Simulation summary

Compound; Symmetry; Case; Functional; Remark; Result
Pd2Pt2NiCu3; P4mm, #99; superlattice with a 1 + 1 repeat; mBEEF; -; "density of states N(E) averaged over approximately EF ± 0.4 eV 0.752 states/eV per atom; spin polarization near the Fermi level -22.35 %; largest atomic spin magnetic moment 1.094 μ_B"
K4Bi3SbO12; R3, #146; (10-11) facet; DFT (r2SCAN); may be polar; specific surface energy 0.8 J m-2
VMo5Rh6; Immm, #71; -; DFT (r2SCAN); -; "V 3d partial density of states at the Fermi level per eV per V atom 0.96; Mo 4d partial density of states at the Fermi level per eV per Mo atom 0.66; Rh 4d partial density of states at the Fermi level per eV per Rh atom 0.36"
Ba3PdP4; Immm, #71; -; r2SCAN+rVV10; -; "solar absorptance αs (opaque) 65 %; VLT (10 nm film) 50 %; width of the hyperbolic frequency range 0.00 eV; mean interband ε″ (800–2500 nm) 8.3"